Computed values

1. AgCsPo in P4/nmm, No. 129, +3% (001) biaxial strain: CAM-B3LYP+SOC (remark: without LO-TO splitting) highest phonon wavenumber at q = 0 (without LO–TO splitting) 77 cm^-1
2. W₂MnKO₈ in P1̄, No. 2: r2SCAN+U net spin moment 0.0 Bohr magnetons per atom